First-principles data

r2SCAN+U+rVV10 predicts that Cu2 Fe1 La1 Mn1 O12 Tc3 in P1 has an energy gain ΔE of the lowest spin order identified, collinear or noncollinear, vs. the candidate's own order of 0.0 meV per magnetic atom, an energy gain of noncollinear order at fixed geometry of 0.0 meV per magnetic atom, an energy lowering from the most stable collinear to a non-collinear spin structure of 0.0 meV per magnetic atom, a noncoplanar stabilization energy relative to the most stable coplanar or collinear spin configuration of 0.0 meV per magnetic atom, an E_FM − E_min (minimum over collinear and non-collinear orders) of 164 meV per magnetic atom and a net magnetization μ₀M with unconstrained spin directions of 0.00 T.
r2SCAN, harmonic predicts that vanadium ruthenium copper germanide (V3Ru5CuGe) in Cm has a highest phonon frequency calculated with r2SCAN of 329 cm⁻¹, a lowest r2SCAN phonon frequency at zone-boundary points q = G/2 (negative if imaginary) of 70 cm⁻¹, an upper edge divided by lower edge of the lowest-frequency gap in the r2SCAN phonon spectrum (set to 1 without a gap) of 1, a 1D u_rms(Ge) at 0 K (r2SCAN) of 0.0361 Å, a r2SCAN Ge-projected mean phonon frequency ⟨ω⟩ of 200 cm⁻¹ and a germanium mean force constant ⟨F⟩ calculated with r2SCAN of 185 N/m.
DFT (PBEsol) predicts that Ti2N2O in I4/mmm has an incompressibility of 180 GPa.
r2SCAN+rVV10 gives C4H4N4O2 in P21/c an E_above_hull of 386 meV per atom, an energy of cohesion of 4.76 eV per atom and a D_calc of 1.69 g/cm^3.
r2SCAN+U predicts that CaNi4O6 in Cmcm has a Ni–O nearest-neighbor distance of 1.88 Å and a Ca–O nearest-neighbor distance of 2.25 Å.
HSE06 hybrid DFT gives a (001) slab of barium thulium sulfide (BaTm2S4) in Pnma (S termination above BaS, from the bulk band edges) (remark: 4f levels left out) a surface IP of 6.09 eV.
PET-OMat-S (machine-learned potential) predicts that intermetallic Zr2WMo3 in R-3m has an enthalpy of formation of -0.13 eV per atom.
PET-OMAD-S (machine-learned potential) predicts that calcium silver aluminum telluride (Ca2AgAlTe4) in I-42m has a lowest zone-center optical phonon frequency (negative if imaginary) of 24.91 cm⁻¹.
HSE06 hybrid DFT predicts that N on O's site next to Si on Hf's site in monoclinic HfO2 in P21/c (remark: N_O–Si_Hf(+5) can rearrange into a lower defect; the host may rearrange around N_O(+6); N_O(+6) may not be converged) has an association energy for Fermi level at the host's own trapped hole's level (positive = bound) of 1.46 eV.
r2SCAN meta-GGA gives strontium calcium scandium oxide (SrCaSc2O5) in P21/m a D_calc of 4.29 g/cm^3, an energy above the lowest-energy combination of other phases of 26 meV per atom and an energy of cohesion of 6.43 eV per atom.
r2SCAN meta-GGA predicts that MnNiRh2 in P4/mmm (remark: metallic, and in good metals electrons carry most of the heat) has a bulk-to-shear modulus ratio of 2.13, a longitudinal wave velocity of 5.75 km/s, a speed of sound (transverse waves) of 3.09 km/s, a Debye velocity of 3.45 km/s, a Debye characteristic temperature of 439 K and a κ_ph,min of 1.2 W/m-K.
r2SCAN+rVV10 gives cubic trimolybdenum silicide (111) on orthorhombic red lead (110) (remark: this method failed a lab check: work of separation) a work of separation of 3.18 J/m².
r2SCAN meta-GGA predicts that AlGaN2(000-1) with a Zr2Rh overlayer has an interfacial energy σ of -1.18 J/m².
r2SCAN+rVV10 gives cubic ruthenium ditelluride (100) on hexagonal beryllium oxide (11-20) a work of separation of 0.39 J/m², a shortest distance across the interface of 2.90 Å and an interfacial dipole shift of -0.06 eV.
r2SCAN meta-GGA predicts that intermetallic AuCu3 in P4/nmm (remark: doubtful: two programs disagree under PBEsol) has a mean distance d_avg of the 12 nearest atoms from the Au site of 2.842 Å.
r2SCAN with HSE06 band edges predicts that substitutional Dy on the Tm site in F1 Mo1 O4 Tm1 in C2/m (in the growth environment that most promotes this defect) has a formation energy in the 0 charge state with the Fermi level at the valence band maximum of 0.09 eV.